{"formula": "VNbAs2P2", "sg": "Cm", "xc": "SOGGA", "volume of the unit cell [Å³]": 184.7, "number of atoms in the cell": 12}
{"formula": "ZrSi3Ge4", "sg": "R3m", "xc": "PET-OMAD-S (machine-learned potential)", "cell volume (hexagonal axes) [Å³]": 542.9, "number of atoms in the cell": 24}
{"formula": "triclinic Ga2AlAsTe3", "sg": "No. 1", "xc": "r²SCAN", "volume of the unit cell [Å³]": 203.8, "number of atoms in the cell": 7, "volume per atom [Å³]": 29.11}
{"formula": "triclinic Zn4CO", "sg": "No. 1", "xc": "r²SCAN", "cell volume (72 atoms) [Å³]": 972.7}
{"formula": "monoclinic BaCaZnNSb", "sg": "No. 11", "xc": "MACE-MPA-0 (machine-learned potential)", "volume of the conventional unit cell [Å³]": 254.4, "number of formula units Z": 2}
{"formula": "rock-salt HfC", "sg": "Fm-3m", "xc": "r²SCAN", "conventional cell volume [Å³]": 99.92, "number of atoms in the cell": 8, "volume per atom [Å³]": 12.49}
{"formula": "cubic cadmium zinc sulfide (CdZn3S4)", "sg": "No. 215", "xc": "PBEsol+D3(BJ)", "volume of the unit cell [Å³]": 159.7, "number of formula units Z": 1, "volume per atom [Å³]": 19.97}
{"formula": "CsGeBrCl2", "sg": "P4/mmm", "xc": "GGA-PBEsol", "cell volume [Å³]": 149.6, "number of atoms in the cell": 5}
{"formula": "rhombohedral AgCu2Bi4 intermetallic", "sg": "No. 166", "xc": "PET-OMat-S (machine-learned potential)", "conventional cell volume (hexagonal axes) [Å³]": 532.3, "number of atoms in the cell": 21}
{"formula": "monoclinic strontium lead telluride (SrPb2Te3)", "sg": "No. 12", "xc": "HSE", "unit-cell volume [Å³]": 429.1, "number of formula units Z": 2}
{"formula": "triclinic lithium molybdenum oxide (Li4MoO5)", "sg": "No. 2", "xc": "r²SCAN", "unit-cell volume (Z = 2) [Å³]": 175.6}
{"formula": "tetragonal GaSn2Bi intermetallic", "sg": "No. 122", "xc": "MACE-MPA-0 (machine-learned potential)", "unit cell volume [Å³]": 545.2, "number of formula units Z": 4}
{"formula": "rhombohedral Li2GeIrO6", "sg": "No. 146", "xc": "r²SCAN", "unit cell volume (hexagonal axes, 30 atoms) [Å³]": 305.7}
{"formula": "Hg2Cd2SeTe3", "sg": "Fmm2", "xc": "DFT-LDA", "cell volume V [Å³]": 1030, "number of atoms in the cell": 32, "volume per atom [Å³]": 32.18}
{"formula": "tetragonal Sc2Mo intermetallic", "sg": "No. 139", "xc": "GGA-PBEsol", "unit cell volume [Å³]": 120.7, "number of atoms in the cell": 6}
{"formula": "ZnCdHg8S10", "sg": "C222", "xc": "GGA-PBE", "unit cell volume [Å³]": 1046, "number of formula units Z": 2}
{"formula": "cubic GdPd6Tl intermetallic", "sg": "No. 225", "xc": "r²SCAN", "volume of the unit cell (Z = 4) [Å³]": 542.4}
{"formula": "trigonal tantalum niobium nitride (TaNbN)", "sg": "No. 156", "xc": "r²SCAN", "volume of the unit cell [Å³]": 40.51, "number of atoms in the cell": 3}
{"formula": "orthorhombic tantalum niobium phosphide (TaNbP2)", "sg": "No. 44", "xc": "PET-OMat-S (machine-learned potential)", "unit cell volume [Å³]": 128.4, "number of formula units Z": 2}
{"formula": "monoclinic strontium gallium nitride (Sr8Ga3N8)", "sg": "No. 12", "xc": "r²SCAN", "volume of the unit cell (Z = 2) [Å³]": 740.6}
{"formula": "rhombohedral Mn4Ir2Co intermetallic", "sg": "No. 166", "xc": "GGA-PBEsol", "conventional cell volume (hexagonal axes, 21 atoms) [Å³]": 288.5}
{"formula": "tetragonal Ca2Au4AgSn3 intermetallic", "sg": "No. 115", "xc": "HSE", "conventional cell volume (Z = 1) [Å³]": 237.1}
{"formula": "orthorhombic yttrium gallium sulfide (Y2GaS)", "sg": "No. 63", "xc": "r²SCAN", "unit cell volume (Z = 4) [Å³]": 359.7, "volume per atom [Å³]": 22.48}
{"formula": "orthorhombic hafnium molybdenum tungsten silicide (Hf2MoWSi8)", "sg": "No. 21", "xc": "GGA-PBE", "unit cell volume [Å³]": 358.5, "number of formula units Z": 2, "volume per atom [Å³]": 14.94}
{"formula": "tetragonal Y5Mg4Ru4 intermetallic", "sg": "No. 87", "xc": "r²SCAN", "cell volume (26 atoms) [Å³]": 554.1, "volume per atom [Å³]": 21.31}
{"formula": "triclinic calcium iron nitride (Ca3Fe3N5)", "sg": "No. 2", "xc": "r²SCAN", "unit cell volume [Å³]": 292.2, "number of atoms in the cell": 22}
{"formula": "NiAuAl4", "sg": "P3m1", "xc": "EAM (force field)", "remark": "doubtful: it relaxed to a cell whose proportions differ from the given one's by over 8%", "conventional cell volume [Å³]": 95.95, "number of formula units Z": 1}
{"formula": "rhombohedral gallium indium nitride (Ga3InN4)", "sg": "No. 160", "xc": "AM05", "conventional cell volume (hexagonal axes) [Å³]": 296.3, "number of formula units Z": 3}
{"formula": "half-Heusler ZrPdBi", "xc": "GGA-PBEsol", "unit-cell volume [Å³]": 269.2, "number of formula units Z": 4}
{"formula": "AgSn3", "sg": "P-3m1", "xc": "r²SCAN", "unit cell volume (4 atoms) [Å³]": 98.84}
{"formula": "monoclinic TaTe2Br2", "sg": "No. 12", "xc": "GGA-PBEsol", "unit-cell volume (20 atoms) [Å³]": 547.2}
{"formula": "orthorhombic YRh2B2C", "sg": "No. 69", "xc": "GGA-PBEsol", "cell volume (24 atoms) [Å³]": 289.0}